First-principles data

Formula  Symmetry  System  Functional  Calculated bandgap [eV]
NiSi2  Fm-3m  +3% uniaxial strain along [110], other dimensions held  hybrid DFT (HSE06)  0.0